DFT results

YAl2 (space group I41/amd)
functional: DFT (r2SCAN)
cell volume V (Z = 4): 242.0 Å³

cubic rhenium trioxide (space group Pm-3m)
functional: MS1
unit-cell volume: 53.51 Å³
number of formula units Z: 1
volume per atom: 13.38 Å³

Sc6In2N5 (space group P63/mmc)
functional: DFT (r2SCAN)
unit cell volume: 368.4 Å³
number of formula units Z: 2

ordered In₀.₅Ga₀.₅F₃ (space group R-3)
functional: DFT (r2SCAN)
unit-cell volume (hexagonal axes, 24 atoms): 311.8 Å³

Zr₂PbO₃ (space group P-6m2)
functional: MACE-MPA-0 (machine-learned potential)
remark: doubtful: it relaxed to a cell whose proportions differ from the given one's by over 8%
unit cell volume: 103.1 Å³
number of atoms in the cell: 6
volume per atom: 17.19 Å³

SrTmNpO6 (space group P-31c)
functional: DFT (r2SCAN)
unit cell volume (Z = 2): 286.7 Å³

Ir10CoNi (space group Cm)
functional: DFT (PBEsol)
volume of the conventional unit cell: 326.7 Å³
number of formula units Z: 2

Ba₃CuScZrO₇ (space group P4/nmm)
functional: DFT (r2SCAN)
conventional cell volume: 423.0 Å³
number of atoms in the cell: 26

Co2Al2S5 (space group C2)
functional: DFT (r2SCAN)
unit cell volume: 720.0 Å³
number of atoms in the cell: 36

Rb₅AgO₂Te (space group P4/mmm)
functional: DFT (r2SCAN)
unit cell volume (9 atoms): 308.1 Å³
volume per atom: 34.23 Å³

RhCuGa₂ (space group Cmme)
functional: DFT (r2SCAN)
unit cell volume (Z = 4): 214.7 Å³
volume per atom: 13.42 Å³

BaCa₄Zn (space group P4/mmm)
functional: MACE-MPA-0 (machine-learned potential)
unit-cell volume: 235.3 Å³
number of atoms in the cell: 6